First-principles data

Formula; Symmetry; Functional; Remark; Result
C₁₄H₁₃NO₆Zn; P1̄; r²SCAN+rVV10; -; "C24 6.0 GPa; C25 13.9 GPa; C26 -13.5 GPa; C34 -0.3 GPa; C35 34.8 GPa; C36 -9.9 GPa"
Al₃IrCa₂; P6₃/mmc; r²SCAN; -; "C11 143 GPa; C12 37.5 GPa; C13 50.9 GPa; C33 203 GPa; C44 67.2 GPa"
AlInBaF₆; P3m1; r²SCAN; -; "C11 90.4 GPa; C12 52.0 GPa; C13 30.2 GPa; C33 55.3 GPa; C44 19.5 GPa; C14 -1.5 GPa"
TaPbF₇; P2₁/m; r²SCAN; -; C46 -3.9 GPa
ordered Sr₀.₅Ca₀.₅LaIn₂; R3̄m; r²SCAN; -; "C11 84.3 GPa; C12 26.8 GPa; C13 18.1 GPa; C33 90.0 GPa; C44 19.2 GPa; C14 -13.1 GPa"
Al₂LaBa₂P₄; C2/m; r²SCAN+rVV10; -; "C11 112 GPa; C12 30.3 GPa; C13 26.9 GPa; C22 87.6 GPa; C23 38.7 GPa; C33 88.8 GPa"
RhCoAgF₆; P312; r²SCAN+U; -; "C11 103 GPa; C12 62.4 GPa; C13 46.2 GPa; C33 50.8 GPa; C44 17.2 GPa; C15 -4.4 GPa"
CuSc₂Si₃; Fmmm; r²SCAN; -; "C11 145 GPa; C12 49.4 GPa; C13 50.4 GPa; C22 260 GPa; C23 99.5 GPa; C33 265 GPa"
C10H20O2; P21; r²SCAN+rVV10; -; "C11 24.2 GPa; C12 8.3 GPa; C13 3.7 GPa; C22 17.4 GPa; C23 10.0 GPa; C33 18.8 GPa"
TiNi9Ga2; P4/mmm; r²SCAN; -; "C11 290 GPa; C12 164 GPa; C13 169 GPa; C33 282 GPa; C44 134 GPa; C66 130 GPa"
C₁₆H₂₄Mn₂N₂O₁₀; P1̄; r²SCAN+rVV10; -; "C45 3.9 GPa; C46 2.2 GPa; C56 2.6 GPa"
Pd₆La₂P; R3̄m; r²SCAN; -; "C11 162 GPa; C12 92.5 GPa; C13 114 GPa; C33 169 GPa; C44 26.3 GPa; C14 -1.3 GPa"
Cr₂NbB₂; I4/mmm; r²SCAN; elastically unstable; "C11 339 GPa; C12 359 GPa; C13 146 GPa; C33 582 GPa; C44 203 GPa; C66 225 GPa"
ZrK₂Te₃; P2₁/c; r²SCAN+rVV10; -; C46 -1.2 GPa
PtLaCa; P4/mmm; r²SCAN; -; "C11 90.3 GPa; C12 51.9 GPa; C13 23.0 GPa; C33 86.6 GPa; C44 13.4 GPa; C66 29.6 GPa"
ordered SrGe₀.₇₅Si₀.₂₅; Pmm2; r²SCAN; -; "C11 83.1 GPa; C12 25.3 GPa; C13 20.6 GPa; C22 89.3 GPa; C23 25.7 GPa; C33 75.8 GPa"